Calculated properties

orthorhombic TaNi3 (No. 59), (010) slab, a half layer of Ni termination above TaNi by r2SCAN => directionally averaged tensile surface stress 2.3 N/m
β-brass (CuZn), (111) slab, a half layer of Zn termination above Cu by r2SCAN => directionally averaged tensile surface stress 1.3 N/m
cubic RhP3 (No. 204), (100) slab, a half layer of P termination above P and Rh by r2SCAN => directionally averaged tensile surface stress 0.9 N/m
Y3CuAl3 (C2/m), (010) surface, ending in Y3CuAl3 over Y3CuAl3 by r2SCAN => directionally averaged tensile surface stress 1.0 N/m
L21 ScNi2In, (110) slab, ScNi2In termination above ScNi2In by r2SCAN => directionally averaged tensile surface stress 2.0 N/m
tetragonal CoIr (No. 141), (001) slab, CoIr termination above CoIr by r2SCAN => directionally averaged tensile surface stress 2.9 N/m
Ti6C5 (C2/m), (131) surface, ending in Ti6C5 over Ti6C5 by r2SCAN => directionally averaged tensile surface stress 3.0 N/m
tetragonal Sr2CoZnN (No. 123), (001) slab, a half layer of CoZn termination above Sr2N by r2SCAN => directionally averaged tensile surface stress 1.1 N/m
chalcopyrite ZnSnAs2 (I-42d), (001) surface, ending in half a plane of As over ZnSn by r2SCAN+rVV10 => directionally averaged tensile surface stress 1.0 N/m
cubic Dy3InN (No. 221), (111) slab, a half layer of N termination above Dy3In by r2SCAN => directionally averaged tensile surface stress 0.5 N/m
orthorhombic Mo2N (No. 60), (001) slab, Mo termination above N by r2SCAN => directionally averaged tensile surface stress 3.5 N/m
tetragonal CoGa3 (No. 136), (100) slab, a half layer of Ga termination above CoGa2 by r2SCAN => directionally averaged tensile surface stress 1.8 N/m
triclinic C2H16N4O18P2U2 (No. 2), (01-1) slab, O termination above OHN by r2SCAN+rVV10 => directionally averaged tensile surface stress 0.1 N/m
orthorhombic PdSn3 (No. 64), (100) slab, 2 Sn termination above Pd by r2SCAN => directionally averaged tensile surface stress 1.9 N/m
Ba2GeSe2S2 (P21/m), (10-1) surface, ending in Ba over S by r2SCAN+rVV10 => directionally averaged tensile surface stress 0.1 N/m
tetragonal La2GeS (No. 141), (001) slab, La2GeS termination above La2GeS by r2SCAN+rVV10 => directionally averaged tensile surface stress 1.0 N/m
trigonal V6C5, (2-1-14) slab, V6C5 termination above V6C5 by r2SCAN => directionally averaged tensile surface stress 4.7 N/m
tetragonal Ag2HgGeS4 (No. 121), (101) slab, a half layer of Hg termination above S by r2SCAN => directionally averaged tensile surface stress -0.2 N/m
monoclinic Sr2BiIrO6 (No. 14), (010) slab, O termination above O and Sr by r2SCAN => directionally averaged tensile surface stress -0.7 N/m
monoclinic BaAgAuBi2 (No. 11), (010) slab, BaAgAuBi2 termination above BaAgAuBi2 by r2SCAN+rVV10 => directionally averaged tensile surface stress 1.4 N/m
monoclinic InGaBr4 (No. 13), (010) slab, In termination above 2 Br and 4 Br by r2SCAN+rVV10 => directionally averaged tensile surface stress 0.1 N/m
cubic Cu2ZnO4 (No. 227), (100) slab, a half layer of Zn termination above 2 O by r2SCAN => directionally averaged tensile surface stress 1.1 N/m
tetragonal TbPd2Si2 (No. 139), (001) slab, a half layer of Tb termination above Si by r2SCAN => directionally averaged tensile surface stress 0.7 N/m
Ruddlesden-Popper Ca3Ru2O7, (110) slab, O (out of CaO) termination above Ca (out of CaO) and O by r2SCAN => directionally averaged tensile surface stress 0.5 N/m
orthorhombic Y2Rh2In (No. 71), (011) slab, Y termination above Rh by r2SCAN => directionally averaged tensile surface stress 0.9 N/m
tetragonal DyB2C2 (No. 127), (101) slab, a half layer of Dy termination above BC by r2SCAN => directionally averaged tensile surface stress 1.5 N/m
La5Ni6In11 (Cmmm), (100) surface, ending in In over 2 La by r2SCAN => directionally averaged tensile surface stress 2.0 N/m
L12 HfAl3, (111) slab, HfAl3 termination above HfAl3 by r2SCAN => directionally averaged tensile surface stress 2.9 N/m
orthorhombic MnFe5Al6 (No. 65), (010) slab, Fe2Al2 termination above MnFeAl2 by r2SCAN => directionally averaged tensile surface stress 3.1 N/m
monoclinic Ni7Si8 (No. 10), (10-1) slab, a half layer of Ni termination above Ni2Si2 by r2SCAN => directionally averaged tensile surface stress 0.7 N/m
monoclinic AgMgSn2Te4 (No. 10), (001) slab, a half layer of AgSn termination above Te by r2SCAN+rVV10 => directionally averaged tensile surface stress -0.4 N/m
hexagonal Mg2InN (No. 194), (10-11) slab, a half layer of N termination above In by r2SCAN => directionally averaged tensile surface stress 0.2 N/m